Simulation summary

crystal  space group  method  remark  bulk/shear modulus ratio  longitudinal speed of sound [km/s]  vt [km/s]  mean sound speed [km/s]  Debye characteristic temperature [K]  minimum lattice thermal conductivity [W m-1 K-1]
GaRh6Nb5  Immm, no. 71  r²SCAN  metallic, and in good metals electrons carry most of the heat  2.60  5.83  2.94  3.29  394  1.1